Calculated properties

rhombohedral Ca3Ni2O6 (R-3c)
functional: MACE-MPA-0 (machine-learned potential)
volume of the unit cell (hexagonal axes, 66 atoms): 758.5 Å³

rhombohedral As3CSe4Y8 (R-3m)
functional: DFT-r2SCAN
volume of the unit cell (hexagonal axes): 1123 Å³
number of formula units Z: 3

cubic Ga4NP3 (P-43m)
functional: DFT (LDA)
volume of the unit cell: 138.5 Å³
number of atoms in the cell: 8

monoclinic Al2Ca3In4 (C2/m)
functional: HSEsol
remark: doubtful: this method may have relaxed the cell to another structure than the given one
volume of the unit cell: 453.4 Å³
number of atoms in the cell: 18